Computed values

[AMSET without the carriers' screening of phonons (r²SCAN's bands fitted to HSE06's, with spin-orbit coupling)] Zn2Sb3As (space group P41), temperature: 900, bands: hse06, carriers: electrons, doping: 19: intrinsic electron–polar-phonon scattering rate at 900 K = 12.5 per ps, AMSET-predicted Seebeck coefficient α at 900 K for 10¹⁹ cm⁻³ electron doping = -199 uV/K